Crystal  Functional  Remark  Vibrational entropy at 300 K [k_B per atom]  Zero-point energy [meV/atom]
amorphous C7Fe80P13  r2SCAN  a learned potential made the glass  3.31  42.5
amorphous As13Se24Te63  r²SCAN+rVV10  a learned potential made the glass  5.88  19.1